DFT results

Mg3Rh4As (I4/mmm)
functional: DFT-r2SCAN
electrons per atom (filled shells, Rh 4d): 8.7
band centre from the Fermi level (filled shells, Rh 4d): -2.50 eV
electrons per atom (filled shells, As 4s): 1.6
band centre from the Fermi level (filled shells, As 4s): -12.60 eV
electrons per atom (filled shells, As 4p): 3.6
band centre from the Fermi level (filled shells, As 4p): -5.31 eV

LiS₆Te₂Tl₃ (C2/m, No. 12)
functional: DFT-r2SCAN
electrons per atom (filled shells, Tl 6s): 1.8
band centre from the valence band top (filled shells, Tl 6s): -4.72 eV
electrons per atom (filled shells, Tl 6p): 1.0
electrons per atom (filled shells, Te 5s): 2.0
band centre from the valence band top (filled shells, Te 5s): -11.45 eV
electrons per atom (filled shells, Te 5p): 3.0

CoCuMnSe₃ (P2₁/m, No. 11)
functional: r2SCAN+rVV10
electrons per atom (filled shells, Se 4p): 4.6
band centre from the Fermi level (filled shells, Se 4p): -3.32 eV

BaLa₂Si₆ (P6/mmm, No. 191)
functional: DFT-r2SCAN
electrons per atom (filled shells, Ba 5p): 5.9
band centre from the Fermi level (filled shells, Ba 5p): -13.36 eV
electrons per atom (filled shells, La 5d): 2.3
band centre from the Fermi level (filled shells, La 5d): -2.41 eV
electrons per atom (filled shells, La 4f): 0.2
band centre from the Fermi level (filled shells, La 4f): -1.24 eV

Al₂Cu₃Se₆ (I4̄2d, No. 122)
functional: DFT-r2SCAN
electrons per atom (filled shells, Cu 3d): 9.6
band centre from the Fermi level (filled shells, Cu 3d): -2.33 eV
electrons per atom (filled shells, Al 3p): 1.7
electrons per atom (filled shells, Se 4p): 4.6
band centre from the Fermi level (filled shells, Se 4p): -2.96 eV

O₆Ru₂Zn (P321, No. 150)
functional: DFT-r2SCAN
electrons per atom (filled shells, Zn 3d): 9.9
band centre from the Fermi level (filled shells, Zn 3d): -5.38 eV
electrons per atom (filled shells, Ru 4d): 5.6
band centre from the Fermi level (filled shells, Ru 4d): -4.45 eV
electrons per atom (filled shells, O 2p): 4.9
band centre from the Fermi level (filled shells, O 2p): -4.10 eV

AgNiO₆Pd₂ (C2/m, No. 12)
functional: r2SCAN+U
electrons per atom (filled shells, Ag 4d): 9.8
band centre from the Fermi level (filled shells, Ag 4d): -1.96 eV
electrons per atom (filled shells, Ni 3d): 8.1
band centre from the Fermi level (filled shells, Ni 3d): -3.96 eV
electrons per atom (filled shells, Pd 4d): 7.9
band centre from the Fermi level (filled shells, Pd 4d): -4.37 eV

La₂PRh₆ (Fm3̄m, No. 225)
functional: DFT-r2SCAN
electrons per atom (filled shells, P 3p): 3.3
band centre from the Fermi level (filled shells, P 3p): -5.44 eV

Ge₂IrPdSr (P4/nmm, No. 129)
functional: DFT-r2SCAN
electrons per atom (filled shells, Ge 4p): 2.9
band centre from the Fermi level (filled shells, Ge 4p): -3.41 eV

CoFeIrZn (F4̄3m, No. 216)
functional: DFT-r2SCAN
electrons per atom (filled shells, Fe 3d): 6.6
band centre from the Fermi level (filled shells, Fe 3d): -3.16 eV
electrons per atom (filled shells, Co 3d): 7.9
band centre from the Fermi level (filled shells, Co 3d): -2.01 eV
electrons per atom (filled shells, Ir 5d): 8.4
band centre from the Fermi level (filled shells, Ir 5d): -2.85 eV

SrS₂O₇ (strontium disulfate) (P1̄, No. 2)
functional: DFT-r2SCAN
electrons per atom (filled shells, S 3p): 1.3
band centre from the valence band top (filled shells, S 3p): -6.04 eV
electrons per atom (filled shells, O 2p): 4.9
band centre from the valence band top (filled shells, O 2p): -2.63 eV

Bi₃Pt₂Te (P3̄m1, No. 164)
functional: r2SCAN+rVV10
electrons per atom (filled shells, Te 5s): 1.8
band centre from the Fermi level (filled shells, Te 5s): -11.92 eV
electrons per atom (filled shells, Te 5p): 4.1
band centre from the Fermi level (filled shells, Te 5p): -3.77 eV

Ca₂Cu₃Ga₄Ru (P4̄m2, No. 115)
functional: DFT-r2SCAN
electrons per atom (filled shells, Ru 4d): 7.6
band centre from the Fermi level (filled shells, Ru 4d): -1.88 eV
electrons per atom (filled shells, Cu 3d): 9.7
band centre from the Fermi level (filled shells, Cu 3d): -3.33 eV
electrons per atom (filled shells, Ga 4s): 1.3
band centre from the Fermi level (filled shells, Ga 4s): -6.40 eV

As₄HfPd₄TiZr (Pm, No. 6)
functional: DFT-r2SCAN
electrons per atom (filled shells, Pd 4d): 9.2
band centre from the Fermi level (filled shells, Pd 4d): -3.73 eV
electrons per atom (filled shells, As 4s): 1.6
band centre from the Fermi level (filled shells, As 4s): -12.07 eV
electrons per atom (filled shells, As 4p): 3.7
band centre from the Fermi level (filled shells, As 4p): -4.14 eV

GaP₂Sc₆Se₃ (C2/m, No. 12)
functional: DFT-r2SCAN
electrons per atom (filled shells, Sc 3d): 1.8
band centre from the Fermi level (filled shells, Sc 3d): -2.91 eV
electrons per atom (filled shells, Ga 4s): 1.3
band centre from the Fermi level (filled shells, Ga 4s): -6.26 eV
electrons per atom (filled shells, Ga 4p): 2.6
band centre from the Fermi level (filled shells, Ga 4p): -1.46 eV

GeO₄Ti (I4̄m2, No. 119)
functional: DFT-r2SCAN
electrons per atom (filled shells, Ti 3d): 1.9
band centre from the valence band top (filled shells, Ti 3d): -3.16 eV
electrons per atom (filled shells, Ge 4s): 0.6
band centre from the valence band top (filled shells, Ge 4s): -7.31 eV
electrons per atom (filled shells, Ge 4p): 0.9
band centre from the valence band top (filled shells, Ge 4p): -4.52 eV

La₄PdTe₃ (Cmmm, No. 65)
functional: r2SCAN+rVV10
electrons per atom (filled shells, La 5d): 2.1
band centre from the Fermi level (filled shells, La 5d): -2.51 eV
electrons per atom (filled shells, La 4f): 0.2
band centre from the Fermi level (filled shells, La 4f): -2.35 eV
electrons per atom (filled shells, Pd 4d): 9.2
band centre from the Fermi level (filled shells, Pd 4d): -3.31 eV

Hf₂InPd₃ (Cmmm, No. 65)
functional: DFT-r2SCAN
electrons per atom (filled shells, In 5p): 2.4
band centre from the Fermi level (filled shells, In 5p): -3.21 eV

F₇K₂Te (C2/c, No. 15)
functional: DFT-r2SCAN
electrons per atom (filled shells, K 3p): 6.0
band centre from the valence band top (filled shells, K 3p): -11.87 eV
electrons per atom (filled shells, Te 5s): 1.3
band centre from the valence band top (filled shells, Te 5s): -9.34 eV
electrons per atom (filled shells, Te 5p): 1.2
band centre from the valence band top (filled shells, Te 5p): -6.88 eV

RbLiPaS3 (Cmcm)
functional: r2SCAN+rVV10
electrons per atom (filled shells, Rb 4p): 6.0
band centre from the valence band top (filled shells, Rb 4p): -11.80 eV
electrons per atom (filled shells, Pa 6d): 2.4
electrons per atom (filled shells, Pa 5f): 1.8
band centre from the valence band top (filled shells, Pa 5f): -1.28 eV
electrons per atom (filled shells, S 3p): 4.7